compound  symmetry  theory  real dielectric function ε1(633 nm)  ε2 at 633 nm
Sc3InO  Pm-3m  r2SCAN meta-GGA  4.0  16
Pd2Au  I4/mmm  r2SCAN meta-GGA  -11  18